With DFT-r2SCAN, we obtain for TaTi3Si2Ge2 [Pm] a cell volume (Z = 1) of 123.4 Å³.
Calculations on Ta₃Nb₅Au₂ [Amm2] with DFT-PBEsol yield a cell volume V of 347.4 Å³, a number of formula units Z of 2 and a volume per atom of 17.37 Å³.
Calculations on PbMgSSe [P3m1] with PBE+D3(BJ) yield a unit-cell volume of 216.6 Å³ and a number of atoms in the cell of 8.
Calculations on Ru₄FeAl₅ [P4/mmm] with MACE-MPA-0 (machine-learned potential) yield a unit-cell volume of 133.5 Å³ and a number of atoms in the cell of 10.
Calculations on Pd₇Te [Fm-3m] with GFN1-xTB (tight binding) yield a conventional cell volume of 502.2 Å³ and a number of formula units Z of 4.
With DFT-r2SCAN, we obtain for Nb4AuB2S [P-6m2] a conventional cell volume (8 atoms) of 118.9 Å³.
Calculations on CoNiCu [P3m1] with DFT-HSE06 yield a unit cell volume (3 atoms) of 34.29 Å³ and a volume per atom of 11.43 Å³.
With SCAN, we obtain for wurtzite gallium(III) arsenide [P6₃mc] a volume of the conventional unit cell of 90.91 Å³ and a number of atoms in the cell of 4.
With r2SCAN+rVV10, we obtain for Bi₂ZrO₅ [R-3m] a cell volume (hexagonal axes) of 324.0 Å³ and a number of formula units Z of 3.
Calculations on Hg2SSe [P-4m2] with vdW-DF2 yield a volume of the conventional unit cell of 119.2 Å³ and a number of atoms in the cell of 4.
With DFT-r2SCAN, we obtain for Ni₃Pt₂Au [P4/mmm] a unit cell volume (Z = 1) of 80.52 Å³ and a volume per atom of 13.42 Å³.
Calculations on HfOs [Pm-3m] with MACE-MPA-0 (machine-learned potential) yield a cell volume (Z = 1) of 34.47 Å³.
Calculations on WRuPdSi₃ [Pmm2] with DFT-r2SCAN yield a unit-cell volume of 96.06 Å³ and a number of atoms in the cell of 6.
With DFT-HSE06, we obtain for PbB₂Se₄ [I422] a unit-cell volume of 312.2 Å³, a number of atoms in the cell of 14 and a volume per atom of 22.30 Å³.
Calculations on Hf₃Ti₂Rh₃ [P6₃/mcm] with DFT-r2SCAN yield a unit cell volume (Z = 2) of 278.1 Å³.
Calculations on Ag₃PS₂Te₂ [C2] with DFT-r2SCAN yield a unit cell volume (Z = 2) of 398.7 Å³.
With DFT-PBE, we obtain for GaAlSb2 [P-4m2] a conventional cell volume of 120.6 Å³ and a number of atoms in the cell of 4.
With DFT-HSE06, we obtain for Cd₂GeTe₄ [I-42m] a unit cell volume (14 atoms) of 499.8 Å³ and a volume per atom of 35.70 Å³.
Calculations on alpha-tetrafluoromethane [C2/c] with r2SCAN+D3(BJ) (remark: doubtful: two programs disagree under rVV10) yield a unit cell volume of 253.4 Å³ and a number of formula units Z of 4.
With r2SCAN+rVV10, we obtain for cobalt thiogallate [P-3m1] a unit cell volume of 137.9 Å³, a number of atoms in the cell of 7 and a volume per atom of 19.70 Å³.
Calculations on Y₃CuZn [Cmcm] with DFT-r2SCAN yield a volume of the unit cell of 482.2 Å³ and a number of formula units Z of 4.
With vdW-DF-C09, we obtain for TaVN₂ [P3m1] a conventional cell volume of 93.02 Å³, a number of atoms in the cell of 8 and a volume per atom of 11.63 Å³.
Calculations on orthorhombic platinum silicide [Pnma] with DFT (LDA) yield a unit cell volume of 117.4 Å³ and a number of formula units Z of 4.
With DFT-PBEsol, we obtain for TaAgCo₂ [P4/mmm] a unit cell volume (4 atoms) of 54.06 Å³ and a volume per atom of 13.52 Å³.